Computed values

1. trigonal Tl2RhIrS4 (#164), temperature: 300: PET-OMAD, anharmonic (SCPH), at 300 K, on a structure that the potential relaxed and DFT didn't equilibrium volume at 300 K (SCPH, MLIP) 19.98 Å³ per atom, MLP-based SCPH phonon entropy Sph at 300 K 287.2 J/(mol K)
2. hexagonal cerium phosphate (CePO4) (#180): r²SCAN+U 50 K vibrational entropy 9.0 J/(mol K), 100 K vibrational entropy 32.4 J/(mol K), 200 K vibrational entropy 77.4 J/(mol K), 298 K vibrational entropy 114.0 J/(mol K), 600 K vibrational entropy 196.2 J/(mol K), 1000 K vibrational entropy 266.4 J/(mol K); vs observed: CePO4 (monoclinic, P21/c): standard entropy 115 J/(mol K)
3. Hf2MoB2 (Immm): r2SCAN meta-GGA E_above_hull 72 meV atom⁻¹, E_coh per atom 6.77 eV/atom, DOS at the Fermi level 0.40 per eV per atom, γ_band 4.75 mJ/(mol K²), volumetric mass density 11.79 g cm⁻³, ΔEf with SOC -0.623 eV/atom
4. Mg3NiO4 (Pm-3m): r²SCAN+U 50 K vibrational entropy 1.6 J/(mol K), 100 K vibrational entropy 14.4 J/(mol K), 200 K vibrational entropy 64.8 J/(mol K), 298 K vibrational entropy 117.6 J/(mol K), 600 K vibrational entropy 236.8 J/(mol K), 1000 K vibrational entropy 334.4 J/(mol K)
5. orthorhombic K2Fe(SO4)F3 (#60): r²SCAN+U constant-volume heat capacity (Cv, 50 K) 56 J/(mol K), constant-volume heat capacity (Cv, 100 K) 116 J/(mol K), constant-volume heat capacity (Cv, 200 K) 177 J/(mol K), constant-volume heat capacity (Cv, 298 K) 209 J/(mol K), constant-volume heat capacity (Cv, 600 K) 250 J/(mol K), constant-volume heat capacity (Cv, 1000 K) 264 J/(mol K)
6. hexagonal Ba3LuRu2O9 (#194): r2SCAN meta-GGA constant-volume heat capacity (Cv, 50 K) 74 J/(mol K), constant-volume heat capacity (Cv, 100 K) 159 J/(mol K), constant-volume heat capacity (Cv, 200 K) 258 J/(mol K), constant-volume heat capacity (Cv, 298 K) 306 J/(mol K), constant-volume heat capacity (Cv, 600 K) 354 J/(mol K), constant-volume heat capacity (Cv, 1000 K) 366 J/(mol K)
7. monoclinic Ca4Pd2Ga3 (#12): r2SCAN meta-GGA E_above_hull 106 meV atom⁻¹, E_coh per atom 3.37 eV/atom, DOS at the Fermi level 0.44 per eV per atom, γ_band 9.45 mJ/(mol K²), volumetric mass density 4.50 g cm⁻³
8. tetragonal VNi2Pd (#139): r2SCAN meta-GGA E_above_hull 69 meV atom⁻¹, E_coh per atom 4.69 eV/atom, DOS at the Fermi level 0.68 per eV per atom, γ_band 6.40 mJ/(mol K²), volumetric mass density 9.43 g cm⁻³
9. monoclinic AgPd2Te4 (#10): r²SCAN+rVV10 E_above_hull 54 meV atom⁻¹, E_coh per atom 3.40 eV/atom, DOS at the Fermi level 0.40 per eV per atom, γ_band 6.51 mJ/(mol K²), volumetric mass density 8.03 g cm⁻³, ΔEf with SOC -0.238 eV/atom
10. monoclinic Mg8NiCu2 (#12): r2SCAN meta-GGA E_above_hull 68 meV atom⁻¹, E_coh per atom 2.40 eV/atom, DOS at the Fermi level 0.36 per eV per atom, γ_band 9.3 mJ/(mol K²), volumetric mass density 3.16 g cm⁻³
11. amorphous Hf19.8Lu12.3Al4O64: r²SCAN+rVV10 (remark: a learned potential made the glass) vibrational entropy at 300 K 2.53 k_B per atom, zero-point energy 66.5 meV atom⁻¹
12. monoclinic HfW2O6 (#14): PET-MAD, harmonic, at constant volume, on a structure that the potential relaxed and DFT didn't MLIP harmonic CV(298 K) 170.1 J/(mol K)
13. tetragonal CoNi4 (#87): r2SCAN meta-GGA E_above_hull 18 meV atom⁻¹, E_coh per atom 4.66 eV/atom, DOS at the Fermi level 1.21 per eV per atom, γ_band 14.25 mJ/(mol K²), volumetric mass density 9.25 g cm⁻³
14. monoclinic Ta2NbZn (#11): r2SCAN meta-GGA E_above_hull 72 meV atom⁻¹, E_coh per atom 5.98 eV/atom, DOS at the Fermi level 0.88 per eV per atom, γ_band 8.28 mJ/(mol K²), volumetric mass density 12.63 g cm⁻³, ΔEf with SOC -0.029 eV/atom
15. hexagonal Nd3MnAlS7 (#173): r2SCAN meta-GGA constant-volume heat capacity (Cv, 50 K) 72 J/(mol K), constant-volume heat capacity (Cv, 100 K) 164 J/(mol K), constant-volume heat capacity (Cv, 200 K) 246 J/(mol K), constant-volume heat capacity (Cv, 298 K) 272 J/(mol K), constant-volume heat capacity (Cv, 600 K) 292 J/(mol K), constant-volume heat capacity (Cv, 1000 K) 296 J/(mol K)
16. tetragonal scandium nickel borocarbide (ScNi2B2C) (#139), (100) facet, slab thickness = 5.0 Å: PBEsol+DMFT Sommerfeld coefficient 11.304 mJ/(mol K²)
17. infinite-layer SrCuO2: PBEsol+DMFT Sommerfeld coefficient 2.832 mJ/(mol K²)
18. BaSr5Ca6 (C2/m): r2SCAN meta-GGA E_above_hull 31 meV atom⁻¹, E_coh per atom 1.94 eV/atom, DOS at the Fermi level 0.94 per eV per atom, γ_band 26.5 mJ/(mol K²), volumetric mass density 2.23 g cm⁻³
19. hexagonal Dy3Ni7B2 (#194): r2SCAN meta-GGA E_above_hull 0.0 meV atom⁻¹, DOS at the Fermi level 0.47 per eV per atom, γ_band 13.2 mJ/(mol K²), volumetric mass density 9.83 g cm⁻³
20. orthorhombic Sc3Zn9Ga2 (#71): r2SCAN meta-GGA E_above_hull 57 meV atom⁻¹, E_coh per atom 2.56 eV/atom, DOS at the Fermi level 0.40 per eV per atom, γ_band 13.2 mJ/(mol K²), volumetric mass density 6.32 g cm⁻³
21. cubic NbNi2 (#227), under biaxial strain of +1.6% in the (001) plane: PBEsol+DMFT Sommerfeld coefficient 16.935 mJ/(mol K²)
22. tetragonal CaB2C2 (#140): PET-OMAD-S (machine-learned potential) min. optical phonon freq. at Γ (imag. as negative) 213.2 cm-1, coefficient of linear expansion at 300 K averaged over the three principal axes 6.725 ×10⁻⁶ K⁻¹, thermodynamic Grüneisen parameter γth at 300 K 0.999, Cp at 300 K 69.60 J/(mol K), entropy (298.15 K) 54.25 J/(mol K)
23. trigonal ordered ZnTe0.5Se0.5 (#156): r²SCAN+rVV10 constant-volume heat capacity (Cv, 50 K) 18.8 J/(mol K), constant-volume heat capacity (Cv, 100 K) 35.2 J/(mol K), constant-volume heat capacity (Cv, 200 K) 45.2 J/(mol K), constant-volume heat capacity (Cv, 298 K) 47.8 J/(mol K), constant-volume heat capacity (Cv, 600 K) 49.4 J/(mol K), constant-volume heat capacity (Cv, 1000 K) 49.6 J/(mol K)
24. rhombohedral Sc3VO6 (#148): r²SCAN+U constant-volume heat capacity (Cv, 50 K) 13 J/(mol K), constant-volume heat capacity (Cv, 100 K) 59 J/(mol K), constant-volume heat capacity (Cv, 200 K) 145 J/(mol K), constant-volume heat capacity (Cv, 298 K) 189 J/(mol K), constant-volume heat capacity (Cv, 600 K) 231 J/(mol K), constant-volume heat capacity (Cv, 1000 K) 243 J/(mol K)
25. cubic PrRh3C (#221): r2SCAN meta-GGA E_above_hull 12 meV atom⁻¹, DOS at the Fermi level 0.14 per eV per atom, γ_band 1.65 mJ/(mol K²), volumetric mass density 10.21 g cm⁻³
26. rutile vanadium dioxide (VO2), +0.75% [110]/[001] shear strain: PBEsol+DMFT Sommerfeld coefficient 21.126 mJ/(mol K²)
27. monoclinic Ag2Zn2Ga (#15): r2SCAN meta-GGA E_above_hull 39 meV atom⁻¹, E_coh per atom 2.31 eV/atom, DOS at the Fermi level 0.23 per eV per atom, γ_band 2.65 mJ/(mol K²), volumetric mass density 8.77 g cm⁻³
28. hexagonal Sc3Rh3Ge2Si (#189): PBEsol+DMFT Sommerfeld coefficient 8.838 mJ/(mol K²)
29. Cs2Pd3Se4 (Fmmm): r²SCAN+rVV10 constant-volume heat capacity (Cv, 50 K) 100.8 J/(mol K), constant-volume heat capacity (Cv, 100 K) 165.6 J/(mol K), constant-volume heat capacity (Cv, 200 K) 206.1 J/(mol K), constant-volume heat capacity (Cv, 298 K) 216.0 J/(mol K), constant-volume heat capacity (Cv, 600 K) 222.3 J/(mol K), constant-volume heat capacity (Cv, 1000 K) 224.1 J/(mol K)
30. tetragonal TiAgZnIn(110) (#99), slab thickness = 4.2 Å: PBEsol+DMFT Sommerfeld coefficient 25.220 mJ/(mol K²)
31. tetragonal Pd5Li2Sb (#139), in the Pd5Cu2Sb lattice: PBEsol+DMFT Sommerfeld coefficient 6.648 mJ/(mol K²)
32. tetragonal TaMoN (#129): DFT (PBEsol) min. optical phonon freq. at Γ (imag. as negative) 111.6 cm-1, coefficient of linear expansion at 300 K averaged over the three principal axes 5.001 ×10⁻⁶ K⁻¹, thermodynamic Grüneisen parameter γth at 300 K 1.763, Cp at 300 K 61.83 J/(mol K), entropy (298.15 K) 67.77 J/(mol K)